DFT results

## La27Pt17Pb (P1)
DFT (r2SCAN) results
net moment per formula unit: 0.00 μB

## cubic Na2SO4 (Fd-3m, cubic)
DFT (r2SCAN) results
magnetic moment: 0.00 μB/formula unit

## monoclinic Ti3NbGe2 (Pm, monoclinic)
DFT (r2SCAN) results
net moment: 0.00 μB/formula unit

## triclinic Na2Ir(OH)6 (P-1, triclinic)
r²SCAN+rVV10 results
net moment: 0.00 μB/formula unit

## ICl (Pnma)
r²SCAN+D4 results
total spin moment: 0.00 μB/formula unit

## orthorhombic CaAg7Al5 (Imm2, orthorhombic)
r²SCAN+rVV10 results
total magnetic moment: 0.00 μB per formula unit

## cubic Co5C8 (F-43m, cubic)
DFT (LDA) results
magnetic moment per formula unit: 0.01 μB

## tetragonal Ti2WCr3 (P4/mmm, tetragonal)
PBEsol+SOC results
remark: another spin order may be lower
magnetic moment per formula unit: 1.44 μB